## AgCNS in R3m, +0.5% uniaxial strain along [1-100]
r2SCAN meta-GGA results
average strain perpendicular to the loading direction: -0.204 %

## ScSbS2 in C2/c
r2SCAN meta-GGA results
volumetric mass density: 4.022 g cm⁻³
mean NN distance: 2.577 Å
lattice parameter a: 16.57 Å
b lattice parameter: 3.627 Å
unit-cell edge length c: 6.397 Å
β angle of the conventional unit cell: 97.43 °